Compound & Space group & Theory & Cell volume V (hexagonal axes) [Å³] & Number of formula units Z \\
\hline
InO2Sc & R-3m, rhombohedral & r2SCAN meta-GGA & 183.0 & 3 \\